Simulation summary

According to DFT (r2SCAN), a (101) slab of Ba1 Bi1 Cl1 O2 (#63) (top layer 0.5 Cl (out of BaBiCl), then O, BaBiCl0.5 (out of BaBiCl) and O) has a theoretical electronic band gap of the surface of 3.34 eV.
At the r2SCAN+rVV10 level, a (001) slab of C3H8Cl5N2NaO2Os (#2) (top layer H, then C, H, a half layer of C, a half layer of H, a half layer of C, N, N and H) shows a theoretical electronic band gap of the surface of 0.63 eV.